Simulation summary

Within DFT (PBEsol), Lu substituting for Pt (LuPt) in fluorite-type platinum dialuminide (Fm-3m) (1 in 16) is found to have a density of electronic states g(E) within roughly 0.4 eV on either side of the Fermi level of 0.377 states/eV per atom.
the lithium (111)/monoclinic molybdenum dioxide (100) interface, lattice match 4 was studied in r²SCAN+rVV10, where its work of separation W_sep equals 2.84 J/m2, its shortest nearest-neighbour distance across the interface equals 1.83 Å and its V_CPD equals -1.40 eV.
Within r²SCAN+rVV10, the lithium vanadium sulfide Li3VS4 (P-43m) is found to have a cell volume per atom of 25.3 Å³/atom.
Fe81B13.5Si3.5C2 metallic glass was studied in r2SCAN meta-GGA (remark: a learned potential made the glass), where its harmonic phonon specific heat at 100 K equals 0.236 J/g·K, its harmonic phonon specific heat at 150 K equals 0.334 J/g·K, its harmonic phonon specific heat at 200 K equals 0.393 J/g·K, its harmonic phonon specific heat at 250 K equals 0.429 J/g·K, its harmonic phonon specific heat at 300 K equals 0.452 J/g·K and its harmonic phonon specific heat at 400 K equals 0.479 J/g·K.
the copper platinum fluoride CuPt2F12 (P-1) was studied in r²SCAN+rVV10, where its elastic tensor component C24 equals -0.9 GPa, its elastic tensor component C25 equals -1.5 GPa, its elastic tensor component C26 equals 0.8 GPa, its elastic tensor component C34 equals 2.1 GPa, its elastic tensor component C35 equals -0.7 GPa and its elastic tensor component C36 equals -0.1 GPa.
Within r²SCAN+rVV10, C5H12CuIN2S (P-1) is found to have a me* at 18° from the (100) plane normal of 1.7 m_0, an electron mass 21° off the c-axis of 2.7 m_0 and a conduction-band effective mass at 4° to the b direction of 7.0 m_0.
Ge2Sn3ZnO6 (P4mm) (at 2 GPa) was studied in HSE06 hybrid DFT, where its average electron effective mass equals 0.33 m_0.
Within r2SCAN meta-GGA, the magnesium ruthenium oxide MgRu2O6 (P4_2/mnm) is found to have a Néel transition temperature of 576 K, a mean-field transition temperature TMF of 921 K, a Curie–Weiss θ of -1020 K, a width of the magnon spectrum of 219 meV, a maximum magnon propagation speed of 87 km s⁻¹ and a min. magnon speed of 53 km s⁻¹.
Within HSE06 hybrid DFT, PbBiFeTiO6 (Imm2) is found to have a calculated Eg^dir of 3.44 eV and a bandgap calculated with spin–orbit coupling (SOC) of 2.61 eV.
Within DFT-LDA, CrPSe3 (C2/m) is found to have a cell volume per atom of 20.7 Å³/atom.
Within r2SCAN meta-GGA, the platinum copper germanide Pt2Cu2Ge (R-3m) is found to have a plasma frequency ωp of 5.84 eV, a √⟨v_F²⟩ of 9.65 ×10⁵ m/s, a ρλ of 14.1 ×10⁻¹⁶ Ω m², a lowest plasma frequency ωp of 4.39 eV, a largest intraband plasma frequency of 6.44 eV and a resistivity–mean free path product along the best axis of 11.8 ×10⁻¹⁶ Ω m².
ScNiP (Pnma) was studied in r2SCAN meta-GGA, where its formation energy from the elements equals -1.28 eV/atom.
Within r²SCAN+rVV10, the thallium scandium plutonium telluride Tl3ScPu2Te6 (C2/m) is found to have a valence-band separation Ev1 − Ev2 within the VBM spin channel of 0.06 eV.
Within r²SCAN with HSE06 band edges, Si substituting for As (SiAs) in tetragonal arsenic pentoxide (site 4a at 0.72 0.72 0) (remark: further charges may be stable) is found to have a (−/0) level relative to the valence band maximum of 1.28 eV and a (−/0) level's depth below the conduction band minimum of 2.41 eV.
Within r²SCAN+U, Ti2(SO4)3 (P-1) is found to have a mean net atomic charge of Ti from Bader analysis of 2.20 e, a mean net atomic charge of S from Bader analysis of 4.16 e and a mean net atomic charge of O from Bader analysis of -1.41 e.
AlxGa1−xSb (x = 0.1875)/AlxGa1−xSb (x = 0.625), (001) orientation, at the in-plane lattice constant of Al0.1875Ga0.8125Sb was studied in HSE06 + SOC, where its CBM of the second layer relative to the first layer equals 0.319 eV, its VBM of the first layer relative to the second layer equals 0.195 eV, its calculated energy gap of the first layer equals 0.791 eV and its calculated energy gap of the second layer equals 1.305 eV.
Within r²SCAN shifted to the HSE06 gap, the sodium iron aluminum hydride NaFeAlH6 (P312) is found to have an ordinary refractive index at 589 nm of 2.01 and an index of refraction for c-polarized light (589 nm) of 1.79.
Within r2SCAN meta-GGA, LaPt6Ga4 (P-6m2) is found to have an elastic tensor component C11 of 237 GPa, an elastic tensor component C12 of 152 GPa, an elastic tensor component C13 of 143 GPa, an elastic tensor component C33 of 229 GPa and an elastic tensor component C44 of 47.9 GPa.
Within HSE06 hybrid DFT, Rb2SeBr6 (Fm-3m) is found to have a calculated bandgap of 2.34 eV.
Within r2SCAN meta-GGA, Ni3Cu3In2 intermetallic (Pmmm) is found to have an occupation n_3d per Ni atom of 9.0, a Ni 3d-band center vs. EF (occupied states) of -1.65 eV, an occupation n_3d per Cu atom of 9.7, a Cu 3d-band center vs. EF (occupied states) of -3.23 eV, an occupation n_5s per In atom of 1.3 and an In 5s-band center vs. EF (occupied states) of -6.62 eV.
Ag3Al intermetallic (Imm2) was studied in r2SCAN meta-GGA, where its Fermi-level DOS projected onto Ag 4d orbitals (per eV per Ag atom) equals 0.047 and its Fermi-level DOS projected onto Al 3p orbitals (per eV per Al atom) equals 0.43.
Within r2SCAN meta-GGA, K2Zn2Si8O19(20-1) surface (C2) (O-terminated, with Zn and O beneath, from the bulk band edges) is found to have a conduction band minimum below the vacuum level of 2.99 eV.
Mn4Co2GeSi (P-4m2) was studied in r2SCAN meta-GGA, where its elastic tensor component C11 equals 223 GPa, its elastic tensor component C12 equals 87.1 GPa, its elastic tensor component C13 equals 101 GPa, its elastic tensor component C33 equals 202 GPa, its elastic tensor component C44 equals 101 GPa and its elastic tensor component C66 equals 99.7 GPa.
Within r²SCAN+rVV10, amorphous Ge10Sb9Te76S5 (remark: a learned potential made the glass) is found to have a mass density of 5.531 g/cm3, an elastic modulus of 19.6 GPa, an average atomic coordination of 2.50, an average nearest-neighbor bond length of 2.769 Å and a formation energy E_f of 0.0517 eV/atom.